Computed values

Q: What does hybrid DFT (HSE06) give for the (001) surface of Ni2AuGa (space group Pmma) (12.3 Å film) (remark: doubtful: it includes the strain energy of another functional's geometry)?
A: The γ<sub>surf</sub> is 1.45 J/m^2.

Task: estimate the r2SCAN+rVV10 result for tetragonal Ge1 S4 Sn1(112) (space group I-4).
Answer: γ<sub>surf</sub> 0.50 J/m^2

Q: What does DFT (r2SCAN) give for orthorhombic Ba6 Cu4 In1 O10 S4 Sc3(001) (space group Amm2) (remark: may be polar)?
A: The γ<sub>surf</sub> is 0.87 J/m^2.

Task: estimate the DFT (r2SCAN) result for orthorhombic Al1 Lu1 O3(001) (space group Pnma) (O-terminated, with 2 O and Lu beneath).
Answer: γ<sub>surf</sub> 1.88 J/m^2

Q: What does DFT (r2SCAN) give for tetragonal Al4 Ba1(100) (space group I4/mmm)?
A: The γ<sub>surf</sub> is 0.83 J/m^2.

Task: estimate the DFT (r2SCAN) result for hexagonal Au1 Ca2 Cu9(11-20) (space group P-6m2).
Answer: γ<sub>surf</sub> 1.28 J/m^2

Q: What does r2SCAN+D4 give for the (010) surface of ScSe5 (space group Cmcm)?
A: The γ<sub>surf</sub> is 0.13 J/m^2.

Q: What does r2SCAN+rVV10 give for orthorhombic Cd1 K1 Sc1 Te3(010) (space group Cmcm)?
A: The γ<sub>surf</sub> is 0.30 J/m^2.

Task: estimate the DFT (r2SCAN) result for Cu3Au-type MnPt<sub>3</sub>(111).
Answer: γ<sub>surf</sub> 1.79 J/m^2

Q: What does DFT (r2SCAN) give for the (103) surface of LiInO2 (space group I41/amd)?
A: The γ<sub>surf</sub> is 1.06 J/m^2.

Task: estimate the DFT (r2SCAN) result for a (011)-oriented surface of huanzalaite (MgWO<sub>4</sub>) (O-terminated, with Mg beneath).
Answer: γ<sub>surf</sub> 1.01 J/m^2

Q: What does r2SCAN+U give for the (010) surface of MnFe6In3GaTiO18 (space group Pnn2) (remark: may be polar)?
A: The γ<sub>surf</sub> is 0.95 J/m^2.

Task: estimate the DFT-PBEsol result for the (001) surface of Ac2NTe (space group P4/nmm).
Answer: γ<sub>surf</sub> 0.36 J/m^2

Task: estimate the DFT (r2SCAN) result for the (11-1) surface of BaPbLa2Ga2O8 (space group P2/m).
Answer: γ<sub>surf</sub> 0.92 J/m^2

Q: What does DFT (r2SCAN) give for the (010) surface of AgGa4Al3 (space group C2/m) (4.3 Å film)?
A: The γ<sub>surf</sub> is 0.75 J/m^2.

Task: estimate the r2SCAN+rVV10 result for tetragonal As2 Ge1 Zn1(211) (space group P-42c).
Answer: γ<sub>surf</sub> 0.90 J/m^2